According to DFT-PBE, monoclinic Al₂CuAg in Cm has a conventional cell volume (Z = 2) of 123.2 Å³.
According to DFT-PBEsol, tetragonal ZrO₅S in I4̄m2 has a conventional cell volume of 177.9 Å³, a number of atoms in the cell of 14 and a volume per atom of 12.71 Å³.
According to PET-OMat-S (machine-learned potential), orthorhombic SnAg₂Se₂Te in Cmc2₁ has a conventional cell volume of 733.8 Å³ and a number of formula units Z of 4.
According to DFT-r2SCAN, monoclinic Nd₅Se₇ in C2/m has a conventional cell volume of 688.8 Å³ and a number of atoms in the cell of 24.
At the MACE-MPA-0 (machine-learned potential) level, monoclinic ordered Al₀.₅In₁.₅O₃ in Cm shows a conventional cell volume (20 atoms) of 250.5 Å³.
At the rev-vdW-DF2 level, monoclinic RhInBr₆ in C2 shows a conventional cell volume of 463.7 Å³ and a number of formula units Z of 2.
At the DFT (LDA) level, orthorhombic Ag₂GeS₃ in Cmc2₁ shows a conventional cell volume of 499.9 Å³ and a number of formula units Z of 4.
According to DFT-r2SCAN, orthorhombic Ga₉Pt₄La₁₁ in Cmmm has a conventional cell volume (48 atoms) of 1216 Å³ and a volume per atom of 25.34 Å³.
At the mBEEF level, BaHgSbH in P4/nmm shows a conventional cell volume (Z = 2) of 204.8 Å³ and a volume per atom of 25.60 Å³.
According to DFT-r2SCAN, orthorhombic MnVB₈ in P2₁2₁2 has a conventional cell volume of 148.4 Å³, a number of atoms in the cell of 20 and a volume per atom of 7.420 Å³.
According to SevenNet-l3i5 (machine-learned potential), tetragonal ordered Si₀.₂₅Ge₀.₇₅ in I4̄2d has a conventional cell volume (16 atoms) of 365.4 Å³.
According to DFT-PBEsol, CaYIr in F-43m has a conventional cell volume (12 atoms) of 303.9 Å³.